1. Sn substituting for Si at the NiSi(212)/Si(001) interface, 0.56×10¹⁴ atoms/cm²: r2SCAN meta-GGA (remark: an idealized interface; this method failed its lab check) electron barrier change due to interface doping, Φ$_{Bn}$(doped) − Φ$_{Bn}$(clean) -0.02 eV
2. Sb substituting for Si at the MoSi$_{2}$(001)/Si(110) interface, 1.59×10¹⁴ atoms/cm²: r2SCAN meta-GGA (remark: an idealized interface; this method failed its lab check) electron barrier change due to interface doping, Φ$_{Bn}$(doped) − Φ$_{Bn}$(clean) -0.17 eV